## tetragonal MoIn30MgO32 (space group P4mm, tetragonal)
r2SCAN results
unit cell volume: 1164 Å³
number of atoms in the cell: 64

## rocksalt BP
PBEsol results
unit cell volume: 79.14 Å³
number of formula units Z: 4